Within DFT-r2SCAN, BaInSn in Imm2, no. 44 is found to have a reflectance dip wavelength of 690 nm and a reflectance at the dip of 49 %.